compound & space group & case & functional & result \\
\hline
lanthanum gallium aluminum oxide La$_3$Ga$_2$AlO$_9$ & #164 & mobile electrons & HSE06+SOC & Seebeck coefficient at 600 K and a carrier concentration of 1e+18 cm⁻³ -549 μV/K; Seebeck coefficient at 600 K and a carrier concentration of 1e+19 cm⁻³ -352 μV/K; Seebeck coefficient at 600 K and a carrier concentration of 1e+20 cm⁻³ -168 μV/K; Seebeck coefficient at 600 K and a carrier concentration of 1e+21 cm⁻³ -46 μV/K \\
Cu3TaTeSe2S & Cm & electrons & HSE06+SOC & Seebeck coefficient at 300 K and a carrier concentration of 1e+18 cm⁻³ -632 μV/K; Seebeck coefficient at 300 K and a carrier concentration of 1e+19 cm⁻³ -435 μV/K; Seebeck coefficient at 300 K and a carrier concentration of 1e+20 cm⁻³ -242 μV/K; Seebeck coefficient at 300 K and a carrier concentration of 1e+21 cm⁻³ -77 μV/K \\
α-germanium nitride & - & +2.4% isotropic strain within the (11$\bar{2}$0) plane & HSE06 & calculated minimum direct energy gap 3.558 eV \\
intermetallic Sc$_{11}$Mg$_9$Co$_4$ & #65 & - & r2SCAN & magnetic moment on the cobalt atom 1.39 μ_B \\
KCaBO$_3$ & #194 & - & r2SCAN & electric field gradient V$_{zz}$ at O -7.04 ×10²¹ V/m²; EFG asymmetry parameter η at the O site 0.52; modulus of the oxygen nuclear quadrupole coupling e²Qq/h 4.36 MHz; highest zero-field quadrupole resonance frequency of the O nuclei 1.25 MHz \\
C$_{10}$H$_8$N$_2$O$_2$Se & #2 & - & SevenNet-l3i5+D3(BJ) (machine-learned potential) & bulk modulus 13 GPa \\
hexagonal La2O3 & P-3m1 & Hf on La's site next to interstitial H & PBE0 & (+2/0) level relative to the valence band maximum 3.74 eV \\
LiZn(CO$_3$)(OH) & #31 & - & r2SCAN & volume per atom 10.4 Å³/atom \\
lanthanum iron aluminum carbide La$_2$Fe$_2$Al$_2$C & #12 & - & PBEsol & formation energy from the elements -0.30 eV per atom \\
K2CuOsO6 & I4/mmm & - & r²SCAN+U & calculated density 5.61 g/cc \\
MgSiAsP & #9 & at T = 600 K & r2SCAN & lattice contribution to the thermal conductivity 8.1 W m⁻¹ K⁻¹; isotopically pure κ$_{ph}$ 8.2 W m⁻¹ K⁻¹; polycrystalline lattice thermal conductivity (100 nm grain size) 4.3 W m⁻¹ K⁻¹; thermal diffusivity of the lattice 4.5 mm²/s; isochoric heat capacity per unit volume 1.80 MJ/(m³ K); anharmonic phonon linewidth as a percentage of phonon frequency (weighted by heat capacity) 1.7 \\
intermetallic Sc$_6$Ru$_7$Al$_{16}$ & #225 & - & r2SCAN & per-axis rms displacement of Sc atoms from equilibrium at 0 K 0.048 Å; per-axis rms displacement of Ru atoms from equilibrium at 0 K 0.035 Å; per-axis rms displacement of Al atoms from equilibrium at 0 K 0.050 Å \\